Calculated properties

DFT-r2SCAN predicts that Y2NiRhSi2 (space group Pmc21) has a total magnetization of 0.00 μB per formula unit.

r2SCAN+rVV10 gives AlNbCl8 (space group P41) a total magnetization of 0.00 μB per formula unit.

DFT-PBEsol predicts that Pr2Zn7Al (space group P-4m2) (remark: 4f moments left out) has a total magnetization of 0.00 μB per formula unit.

r2SCAN+U predicts that Ba2ScNpO6 (space group Fm-3m) has a total magnetization of 0.00 μB per formula unit.

DFT-r2SCAN gives Mo2Mn3Ge (space group P63/mmc) a total magnetization of 0.00 μB per formula unit.

DFT-r2SCAN predicts that Gd2PtAs2 (space group P63/mmc) has a total magnetization of 0.00 μB per formula unit.

DFT-r2SCAN gives YTiAl2O6 (space group I-42m) (remark: another spin order may be lower) a total magnetization of 1.0 μB per formula unit.

DFT-r2SCAN gives Sr2Al2O5 (space group Pbam) a total magnetization of 0.00 μB per formula unit.

TM predicts that TiCoGe (space group P-62m) has a total magnetization of 0.30 μB per formula unit.

DFT-r2SCAN predicts that Mg4Ag3 (space group P63/m) has a total magnetization of 0.00 μB per formula unit.

DFT-r2SCAN predicts that GeSiO4 (space group Cmmm) has a total magnetization of 0.00 μB per formula unit.

PBE+U predicts that Cu5NiO4 (space group Pmn21) (remark: another spin order may be lower) has a total magnetization of 3.0 μB per formula unit.

r2SCAN+rVV10 predicts that HgInGaSe2 (space group P3m1) has a total magnetization of 0.00 μB per formula unit.

DFT-r2SCAN gives Tb2Ta3Si4 (space group P21/c) (remark: 4f moments left out) a total magnetization of 0.00 μB per formula unit.

DFT-PBEsol predicts that 2H-barium manganese trioxide (space group P63/mmc) (remark: not the ground state) has a total magnetization of 3.00 μB per formula unit.

DFT-r2SCAN gives sodium antimony hexafluoride (space group Fm-3m) a total magnetization of 0.00 μB per formula unit.

DFT-r2SCAN predicts that Mn2Au3 (space group I4/mmm) (remark: other calculations of this phase find no net moment) has a total magnetization of 8.60 μB per formula unit.

DFT-r2SCAN predicts that Rh2PbBi (space group P-6m2) has a total magnetization of 0.00 μB per formula unit.

r2SCAN+D4 gives Si4HBr (space group P2/m) a total magnetization of 0.00 μB per formula unit.

DFT-r2SCAN predicts that Ag2AsSe3 (space group Imm2) has a total magnetization of 0.00 μB per formula unit.

WC predicts that Heusler TiCo2Al has a total magnetization of 0.97 μB per formula unit.

DFT-r2SCAN predicts that Er8Co23PdB16 (space group Fmmm) (remark: 4f moments left out; the magnetic order is undecided) has a total magnetization of 0.18 μB per formula unit.

DFT-r2SCAN gives LuNiSi2 (space group Cmcm) a total magnetization of 0.00 μB per formula unit.

DFT-r2SCAN predicts that SnSi23O48 (space group Cmmm) has a total magnetization of 0.00 μB per formula unit.